Calculated properties

When trigonal ordered Ta0.5Nb0.5Mn2 (space group #164) is calculated with r2SCAN meta-GGA, the magnetization M is 0.00 μ_B/atom.